- Zr₄Pd₄LiAg₃ (#44): HSE (remark: doubtful: the cell and its end members may not have kept one structure) ZrPdAg–ZrPdLi mixing energy (I4mm endmembers as reference) -9.938 meV atom⁻¹